DFT results

Crystal  Space group  Case  Theory  Remark  Result
Co14NiIr  P4/mmm  Ir-193 Mossbauer data  DFT-r2SCAN  -  Ir isomer shift relative to Ir metal 1.10 mm/s
Y2GeO4(CO3)  P-1  p-type transport  HSE06 + SOC  The holes are so heavy that they may hop rather than move in bands, which the calculation assumes  thermopower at 600 K for a doping level of 1e+18 cm⁻³ 779 uV/K; thermopower at 600 K for a doping level of 1e+19 cm⁻³ 580 uV/K; thermopower at 600 K for a doping level of 1e+20 cm⁻³ 381 uV/K; thermopower at 600 K for a doping level of 1e+21 cm⁻³ 176 uV/K
MgTlO6Br  P312  -  DFT-r2SCAN  -  D(E) averaged from about 0.2 eV below to about 0.2 eV above EF 0.427 states/eV per atom; modulus of rigidity (Hill average) 48.16 GPa; Hill-averaged Young's modulus 128.4 GPa; C11 235.5 GPa; C12 106.0 GPa; C13 75.20 GPa
Mg2CuGaSe4  I-42m  -  DFT-PBEsol  doubtful  average ε∞ 7.349; directionally averaged long-wavelength refractive index 2.711
Cd4SSe2Te  Pmm2  at 2 GPa  DFT-r2SCAN  -  calculated minimum direct band gap 0.910 eV
Ga3AlAs3Sb  R3m  -  DFT-PBEsol  -  atomic volume 24.2 Å^3/atom
NH4SmHP3O10  P-1  -  r2SCAN+rVV10  -  first-neighbor distance r(H–O) 1.01 Å; first-neighbor distance r(N–H) 1.02 Å; first-neighbor distance r(P–O) 1.49 Å; first-neighbor distance r(Sm–O) 2.35 Å
ScVAl  Imma  -  r2SCAN + SOC  -  V orbital moment for magnetization along the c axis -0.022 μ_B; orbital magnetic moment of vanadium with spins along the b axis -0.020 μ_B
CeIrSn  P-62m  -  DFT-r2SCAN  -  first-neighbor distance r(Ir–Sn) 2.77 Å; first-neighbor distance r(Ce–Ir) 3.03 Å
C10H16Cl2Si2  P21/c  -  r2SCAN+rVV10  -  formation energy -0.26 eV/atom
Ag2GeS3  Cmc21  H in an interstitial position (H_i)  DFT-HSE06  -  transition level (+1/−1) above Ev 1.30 eV; transition level (+1/−1) below Ec 0.33 eV
Ag2In2SeS3  C2  In vacancy (V_In), in the growth that favours it most  r2SCAN+rVV10 with HSE06 band edges  further charges may be stable  defect formation energy at mid-gap 2.50 eV
Li3SrCaPN4  P21  -  an estimate of Ce³⁺'s light (r2SCAN+U ΔSCF and a learned potential's force constants, scaled to measurement)  -  estimated Ce³⁺ 5d→4f emission energy 1.28 eV
Cr5Rh6Zn  Immm  -  DFT-r2SCAN  -  magnetic moment 0.00 Bohr magnetons per atom
V2CrFe  Fm-3m  -  MACE-MPA-0 (machine-learned potential)  -  B0 239 GPa
CaMg2N2  P-3m1  N-site C (C_N), in the growth that favours it most  r2SCAN with HSE06 band edges  -  formation energy in the +3 charge state with the Fermi level at the valence band maximum 1.64 eV; formation energy in the +2 charge state with the Fermi level at the valence band maximum 1.17 eV; formation energy in the +1 charge state with the Fermi level at the valence band maximum 1.35 eV; formation energy in the 0 charge state with the Fermi level at the valence band maximum 2.04 eV; formation energy in the -1 charge state with the Fermi level at the valence band maximum 3.49 eV